Fe9Pt [P-6m2, No. 187], at the lattice parameters of Ru9Pt / DFT-PBEsol / magnetic moment per atom: 2.46 μB/atom
YScSe3 [C2, No. 5] / r²SCAN+rVV10 / rate of change of the band gap with pressure: -74.4 meV/GPa / calculated band gap volume deformation potential: 3.77 eV / calculated V(∂Eg^dir/∂V): 1.35 eV / bulk modulus: 50.6 GPa
Ag5Bi2Br12 [P-1, No. 2] / r²SCAN+rVV10 / cell volume per atom: 29.0 Å³ per atom
TlCuCl2F [I4/mcm, No. 140] / DFT-r2SCAN / valence-band hole effective mass within the ab plane: 0.55 m_e / c-axis hole effective mass: 0.64 m_e